RuZr (Cmcm, #63) was studied in r2SCAN+rVV10, where its cell volume (16 atoms) equals 279.3 Å³.
Lu₅GdN₆ (C2/m, #12) was studied in DFT-PBEsol, where its cell volume (Z = 2) equals 319.6 Å³.
Within DFT (r2SCAN), Ti₃Al₂₈O₄₅ (P321, #150) is found to have a cell volume (76 atoms) of 654.4 Å³.
Al₂FeB₂ (P4/mbm, #127) was studied in optB86b-vdW, where its cell volume (Z = 2) equals 95.86 Å³.
Within r2SCAN+U, Li7Mn20O40 (Cm) is found to have a cell volume (Z = 2) of 1402 Å³ and a volume per atom of 10.46 Å³.
yttrium dialuminide (YAl₂) (I4₁/amd, #141) was studied in DFT-PBE, where its cell volume (Z = 4) equals 244.0 Å³.
Within DFT-PBEsol, Sr2CuTeO6 (I4/m) is found to have a cell volume of 249.5 Å³, a number of atoms in the cell of 20 and a volume per atom of 12.47 Å³.
Within EAM (force field), alpha′-CoFe is found to have a cell volume (2 atoms) of 22.74 Å³.
Au4CuSn4 (I-42m) was studied in MACE-MPA-0 (machine-learned potential), where its cell volume equals 411.2 Å³ and its number of atoms in the cell equals 18.
Be₂LiKAs₂ (P3̄m1, #164) was studied in DFT (r2SCAN), where its cell volume equals 113.2 Å³ and its number of formula units Z equals 1.
CdAg₂GeO₄ (I4̄, #82) was studied in DFT (r2SCAN), where its cell volume equals 240.6 Å³, its number of atoms in the cell equals 16 and its volume per atom equals 15.04 Å³.
TiRuCN (Amm2, #38) was studied in DFT (r2SCAN), where its cell volume equals 158.0 Å³ and its number of atoms in the cell equals 16.